formula	space group	method	result
K<sub>3</sub>NaW<sub>2</sub>O<sub>8</sub>	C2/c, No. 15	r²SCAN+rVV10	volume of the unit cell 925.1 Å³; number of formula units Z 4
Sc<sub>4</sub>AlN<sub>5</sub>	Immm, No. 71	r²SCAN	volume of the unit cell 216.2 Å³; number of formula units Z 2
AgCu<sub>2</sub>Sn	Pm, No. 6	GGA-PBE	volume of the unit cell 130.8 Å³; number of formula units Z 2
ordered Rb<sub>0.75</sub>Li<sub>0.25</sub>I<sub>2</sub>	Cm, No. 8	GGA-PBEsol	volume of the unit cell 1082 Å³; number of atoms in the cell 24